Calculated properties

Calculations on rhombohedral W4Fe6V6ZrHf7 (space group R3m) with r2SCAN (remark: another spin order may be lower) yield a total magnetic moment of 8.47 μB per formula unit. With LDA, we obtain for rhombohedral MnCdNa2Cl6 (space group R3) (remark: other calculations of this phase find no net moment) a net magnetisation per formula unit of 5.0 Bohr magnetons. With r²SCAN+U, we obtain for orthorhombic Mn2PbCaO6 (space group Pmn21) a net moment of 6.11 μB/formula unit. With HSEsol, we obtain for CsCl-type SnTe a total spin moment of 0.00 μB per formula unit. Calculations on CrMoO4 (space group C2/m) with r²SCAN+U yield a magnetic moment of 0.00 μB per formula unit. With r²SCAN+rVV10, we obtain for rhombohedral Ta3HgCaTl3O14 (space group R-3m) a net moment per formula unit of 0.00 μB. Calculations on trigonal Be2SrBO4F (space group P31c) with r2SCAN yield a total spin moment of 0.00 μB/formula unit. Calculations on cubic perovskite VSrO3 with revTPSS (remark: doubtful) yield a net magnetisation per formula unit of 0.35 Bohr magnetons. Calculations on tetragonal PtCoW6 (space group P4/mmm) with PBEsol yield a total spin moment per formula unit of 0.12 μB. Calculations on orthorhombic InSm3S6 (space group Pnnm) with r2SCAN (remark: 4f moments left out) yield a magnetic moment of 0.00 μB per formula unit. Calculations on rhombohedral Co2FeLa (space group R-3m) with r2SCAN (remark: other calculations of this phase find no net moment) yield a total magnetic moment of 4.76 μB per formula unit. Calculations on hexagonal K2TiTe3O9 (space group P63/m) with r2SCAN yield a magnetic moment per formula unit of 0.00 μB. Calculations on orthorhombic HgAu2As2 (space group Cmcm) with r²SCAN+rVV10 yield a total magnetic moment of 0.00 μB/formula unit. With optB88-vdW, we obtain for Ba2SrRuO6 (space group Fm-3m) a total spin moment per formula unit of 1.97 μB. With r2SCAN, we obtain for NaCrOF3 (space group P21) (remark: another spin order may be lower) a total spin moment of 2.00 μB/formula unit. With LDA, we obtain for super-tetragonal FeBiO3 a total magnetic moment of 0.00 μB/formula unit. With PBE, we obtain for orthorhombic Mn3GeN (space group Cmcm) a net moment of 2.2 μB/formula unit. Calculations on orthorhombic Sn2SrO3 (space group Pcca) with r2SCAN yield a net magnetisation of 0.00 μB per formula unit. With r2SCAN, we obtain for trigonal Ni7Th (space group P-3m1) a net magnetic moment of 2.59 μB per formula unit. Calculations on tetragonal Ga2Se (space group I41/amd) with r²SCAN+rVV10 yield a total magnetic moment per formula unit of 0.00 μB. Calculations on monoclinic VNa3S2O9 (space group P21/m) with r2SCAN (remark: another spin order may be lower) yield a net magnetic moment of 2.00 μB/formula unit. Calculations on monoclinic CoLaB5O10 (space group P21/c) with r²SCAN+U (remark: the magnetic order is undecided) yield a magnetic moment of 3.00 μB/formula unit. With BLYP, we obtain for CrP4 (space group C2/c) (remark: in its own antiferromagnetic order) a total magnetic moment per formula unit of 0.00 μB. Calculations on GeCrTe3 (space group R-3) with LDA yield a net magnetisation of 2.99 μB per formula unit.